r²SCAN with hybrid band edges predicts that the GaN–a-Zr₀.₆Mg₀.₄O₁.₆ interface (remark: a learned potential made the glass) has a hole barrier height of 1.246 eV.

r²SCAN+rVV10 predicts that GaSn₂Sb (R3̄m, no. 166) has a net magnetization of 0.00 Bohr magnetons per atom.

DFT (r2SCAN) gives CoIr₅ (P6̄2m, no. 189) an atomic volume of 13.8 Å³ per atom.

r²SCAN+rVV10 predicts that Ba₂BiInS₅ (Cmc2₁, no. 36) has a bulk modulus B of 46 GPa.

r²SCAN with spin–orbit coupling gives holes in BiSbO3 (Pnnm) a S at carrier concentration 1e+18 cm⁻³ and T = 900 K of 830 μV/K, a S at carrier concentration 1e+19 cm⁻³ and T = 900 K of 632 μV/K, a S at carrier concentration 1e+20 cm⁻³ and T = 900 K of 434 μV/K and a S at carrier concentration 1e+21 cm⁻³ and T = 900 K of 238 μV/K.

DFT (r2SCAN) gives a Ti₂W₃Pt(001) slab (P4/mmm, no. 123) a surface energy of 2.33 J m-2.

r²SCAN+U predicts that ZnFeSnO₄ (P4₁22, no. 91) has a principal EFG component Vzz at the Zn site of 2.12 ×10²¹ V/m², a Zn-site field-gradient asymmetry parameter of 0.82, a Zn NQCC (absolute value) of 6.24 MHz, a highest NQR transition frequency for Zn of 1.70 MHz, a principal EFG component Vzz at the Fe site of 18.6 ×10²¹ V/m² and a Fe-site field-gradient asymmetry parameter of 0.41.

r²SCAN0 predicts that monoclinic MoO2 (P21/c) (remark: in its own antiferromagnetic order) has a net magnetization of 0.00 Bohr magnetons per atom.

hybrid DFT (HSE06) predicts that IrRh₂Al₄ (Cmmm, no. 65) has a theoretical bandgap energy of 0.00 eV.

r²SCAN+rVV10 gives Co₂TaTe₂ (Pnma, no. 62) an average QTAIM charge of Co of -0.36 e, an average QTAIM charge of Ta of 1.32 e and an average QTAIM charge of Te of -0.30 e.

hybrid DFT (HSE06) predicts that a Zr dopant on a La site (ZrLa) in La₂CuGaSe₅ (Cmc2₁, no. 36) (on the 4a site, fractional coordinates 0, 0.12, 0) (remark: further charges may be stable) has a donor level (+1/0) above Ev of 1.25 eV and a donor level (+1/0) below Ec of 0.16 eV.

DFT (r2SCAN) predicts that the 197Au Mössbauer spectrum of HfFe4Au (F-43m) has an Au Mössbauer ΔEQ of 0.00 mm/s.